Electrons as charge carriers in lithium tantalate in Pnma, #62 was studied in r2SCAN+SOC, where its absolute Seebeck coefficient S(T = 900 K) at doping level N = 1e+18 cm⁻³ equals -655 μV/K, its absolute Seebeck coefficient S(T = 900 K) at doping level N = 1e+19 cm⁻³ equals -457 μV/K, its absolute Seebeck coefficient S(T = 900 K) at doping level N = 1e+20 cm⁻³ equals -263 μV/K and its absolute Seebeck coefficient S(T = 900 K) at doping level N = 1e+21 cm⁻³ equals -102 μV/K.